Simulation summary

Task: estimate the HSE06 result for a N monovacancy (V_N) in Al17O21N3 [P1] (at (0.86, 0.09, 0.84), Wyckoff 1a) (remark: further charges may be stable).
Answer: (0/−) charge transition level above the VBM 5.57 eV and (0/−) charge transition level below the CBM 0.29 eV

Task: estimate the HSE06 result for Hg on Ag's site in AgHg2AlS4 [I-42m].
Answer: (+/0) charge transition level above the VBM 1.57 eV and (+/0) charge transition level below the CBM 0.00 eV

Task: estimate the HSE06 result for an interstitial H atom (H_i) in NASICON NaSn2(PO4)3 [R-3c].
Answer: (+/−) charge transition level above the VBM 4.02 eV and (+/−) charge transition level below the CBM 1.35 eV

Task: estimate the HSE06 result for a Se-for-Cl substitution (Se_Cl) in Cd2AsCl2 [P21/c] (site multiplicity 4, Wyckoff letter e, coordinates 0.42 0.2 0.92).
Answer: (0/−) charge transition level above the VBM 0.03 eV and (0/−) charge transition level below the CBM 1.88 eV

Q: What does r2SCAN with HSE06 band edges give for a Ga antisite on the Zn site (Ga_Zn) in ZnGa2GeN4 [I-42m]?
A: The (+/0) charge transition level above the VBM is 2.96 eV and the (+/0) charge transition level below the CBM is 0.03 eV.

Task: estimate the HSE06 result for the N-H pair (N_O–H_i) in m-zirconia (remark: N_O–H_i(+6) may not be converged; N_O–H_i(+5) may not be converged).
Answer: (6+/5+) charge transition level above the VBM 0.77 eV and (6+/5+) charge transition level below the CBM 4.43 eV

Q: What does HSE06 give for an I-for-Se substitution (I_Se) in GaSe2 [P1] (at (0.4, 0.49, 0.43), Wyckoff 1a)?
A: The (+/0) charge transition level above the VBM is 0.70 eV, the (+/0) charge transition level below the CBM is 0.90 eV, the (0/−) charge transition level above the VBM is 1.22 eV and the (0/−) charge transition level below the CBM is 0.38 eV.

Q: What does HSE06 give for an interstitial H atom (H_i) in ScWN3 [R3c]?
A: The (+/0) charge transition level above the VBM is 2.44 eV and the (+/0) charge transition level below the CBM is 0.00 eV.

Task: estimate the HSE06 result for an interstitial H atom (H_i) in Ba2ZnSi2O7 [C2/c].
Answer: (+/−) charge transition level above the VBM 4.05 eV and (+/−) charge transition level below the CBM 1.87 eV

Q: What does HSE06 give for interstitial Al in amorphous La2Si2O7 (mean over sites) (remark: this method failed its lab check; a learned potential made the glass)?
A: The (3+/2+) charge transition level above the VBM is 4.38 eV, the (3+/2+) charge transition level below the CBM is 1.45 eV, the (2+/+) charge transition level above the VBM is 3.71 eV, the (2+/+) charge transition level below the CBM is 2.12 eV, the (3+/+) charge transition level above the VBM is 4.05 eV and the (3+/+) charge transition level below the CBM is 1.79 eV.

Q: What does r2SCAN with HSE06 band edges give for Si on As's site in zircon-type ScAsO4 [I41/amd] (remark: further charges may be stable)?
A: The (0/−) charge transition level above the VBM is 1.41 eV and the (0/−) charge transition level below the CBM is 4.59 eV.

Q: What does r2SCAN with HSE06 band edges give for Se vacancy in CuGaSeS [I212121]?
A: The (2+/0) charge transition level above the VBM is 0.20 eV and the (2+/0) charge transition level below the CBM is 1.55 eV.

Task: estimate the HSE06 result for Pd vacancy in PdGeS3 [C2/m].
Answer: (2+/+) charge transition level above the VBM 0.28 eV, (2+/+) charge transition level below the CBM 1.95 eV, (+/0) charge transition level above the VBM 0.30 eV, (+/0) charge transition level below the CBM 1.92 eV, (0/−) charge transition level above the VBM 0.98 eV and (0/−) charge transition level below the CBM 1.24 eV

Task: estimate the r2SCAN+rVV10 with HSE06 band edges result for a Bi monovacancy (V_Bi) in Sm3Au3Bi4 [I-43d] (remark: 4f levels left out).
Answer: (+/0) charge transition level above the VBM 0.49 eV, (+/0) charge transition level below the CBM 0.28 eV, (0/−) charge transition level above the VBM 0.57 eV and (0/−) charge transition level below the CBM 0.20 eV

Task: estimate the r2SCAN with HSE06 band edges result for interstitial H in SrLaMgTaO6 [Pc].
Answer: (+/−) charge transition level above the VBM 4.04 eV and (+/−) charge transition level below the CBM 1.76 eV

Task: estimate the HSE06 result for As on Ge's site next to a vacancy of Ge in rutile GeO2 [P42/mnm] (remark: the host may rearrange around As_Ge–v_Ge(0); As_Ge–v_Ge can rearrange into a lower defect).
Answer: (0/2−) charge transition level above the VBM 1.49 eV and (0/2−) charge transition level below the CBM 2.25 eV

Q: What does r2SCAN with HSE06 band edges give for a Ge-for-P substitution (Ge_P) in LaAs2P3 [P21/m] (Wyck. 4f, x/a = 0.38, y/b = 0.59, z/c = 0.02)?
A: The (0/−) charge transition level above the VBM is 0.02 eV and the (0/−) charge transition level below the CBM is 0.07 eV.

Q: What does HSE06 give for N on O's site in Ba3Nb2O2(PO4)4 [P-1] (site 2i at 0.05 0.19 0.22) (remark: further charges may be stable)?
A: The (2+/+) charge transition level above the VBM is 1.48 eV, the (2+/+) charge transition level below the CBM is 3.41 eV, the (+/−) charge transition level above the VBM is 1.94 eV and the (+/−) charge transition level below the CBM is 2.95 eV.

Q: What does HSE06 give for a Ga-for-Be substitution (Ga_Be) in beryllium hypophosphite [P41212]?
A: The (+/0) charge transition level above the VBM is 4.71 eV, the (+/0) charge transition level below the CBM is 2.81 eV, the (0/−) charge transition level above the VBM is 4.83 eV and the (0/−) charge transition level below the CBM is 2.69 eV.

Q: What does DD-RSH-CAM give for P vacancy in BaMg2P2 [P-3m1] (remark: further charges may be stable)?
A: The (3+/2+) charge transition level above the VBM is 0.26 eV, the (3+/2+) charge transition level below the CBM is 1.73 eV, the (2+/+) charge transition level above the VBM is 0.74 eV, the (2+/+) charge transition level below the CBM is 1.24 eV, the (+/0) charge transition level above the VBM is 1.96 eV and the (+/0) charge transition level below the CBM is 0.03 eV.

Task: estimate the r2SCAN with HSE06 band edges result for a N-for-O substitution (N_O) in Ba2TiSnO6 [Fm-3m].
Answer: (+/0) charge transition level above the VBM 1.37 eV, (+/0) charge transition level below the CBM 3.12 eV, (0/−) charge transition level above the VBM 1.81 eV and (0/−) charge transition level below the CBM 2.68 eV

Task: estimate the PBE0 result for the C-Ti pair (C_Al–Ti_Al) in α-alumina [R-3c] (remark: C_Al–Ti_Al(-3) has rearranged away from the named sites; C_Al–Ti_Al(-4) has rearranged away from the named sites; the host may rearrange around C_Al–Ti_Al(-4)).
Answer: (3−/4−) charge transition level above the VBM 6.84 eV

Task: estimate the HSE06 result for Bi vacancy in Ba2ZnBi2 [Ibam] (remark: further charges may be stable).
Answer: (+/0) charge transition level above the VBM 0.53 eV and (+/0) charge transition level below the CBM 0.02 eV

Q: What does r2SCAN with HSE06 band edges give for an Al monovacancy (V_Al) in ZnAlON [Pmc21] (remark: further charges may be stable)?
A: The (3+/−) charge transition level above the VBM is 1.04 eV, the (3+/−) charge transition level below the CBM is 2.40 eV, the (−/2−) charge transition level above the VBM is 1.98 eV, the (−/2−) charge transition level below the CBM is 1.46 eV, the (2−/3−) charge transition level above the VBM is 3.09 eV and the (2−/3−) charge transition level below the CBM is 0.35 eV.

Q: What does HSE06 give for interstitial Sn (Sn_i) in AgSnO(PO4) [C2/c] (remark: further charges may be stable)?
A: The (2+/0) charge transition level above the VBM is 2.24 eV and the (2+/0) charge transition level below the CBM is 0.96 eV.

Q: What does HSE06 give for a Na monovacancy (V_Na) in NaCaSiO3(OH) [P21] (remark: further charges may be stable)?
A: The (0/−) charge transition level above the VBM is 0.94 eV and the (0/−) charge transition level below the CBM is 5.36 eV.

Task: estimate the HSE06 result for a Zn-for-Li substitution (Zn_Li) in γ-lithium metaborate (remark: further charges may be stable).
Answer: (+/−) charge transition level above the VBM 7.01 eV and (+/−) charge transition level below the CBM 2.20 eV

Task: estimate the DD-RSH-CAM result for an O monovacancy (V_O) in rhombohedral lanthanum gallate [R-3c].
Answer: (2+/+) charge transition level above the VBM 4.07 eV, (2+/+) charge transition level below the CBM 2.43 eV, (+/0) charge transition level above the VBM 4.19 eV, (+/0) charge transition level below the CBM 2.31 eV, (0/2−) charge transition level above the VBM 5.81 eV and (0/2−) charge transition level below the CBM 0.69 eV

Task: estimate the PBE0 result for the Be-Be pair (Be_Ga–Be_Ga) in beta-gallium oxide [C2/m] (remark: the host may rearrange around Be_Ga–Be_Ga(+2); the host may rearrange around Be_Ga–Be_Ga(+1)).
Answer: (2+/+) charge transition level above the VBM 0.86 eV

Q: What does r2SCAN with HSE06 band edges give for C on N's site in MgGeN2 [Cm] (site 2a at 0.2 0 0.09)?
A: The (0/−) charge transition level above the VBM is 1.23 eV and the (0/−) charge transition level below the CBM is 1.53 eV.

Q: What does r2SCAN+rVV10 with HSE06 band edges give for an interstitial H atom (H_i) in SrLaSbTe [R3m] (remark: further charges may be stable)?
A: The (+/−) charge transition level above the VBM is 0.67 eV and the (+/−) charge transition level below the CBM is 0.24 eV.

Q: What does HSE06 give for Ca vacancy in CaAlSiO4F [C2/c]?
A: The (−/2−) charge transition level above the VBM is 1.67 eV and the (−/2−) charge transition level below the CBM is 5.59 eV.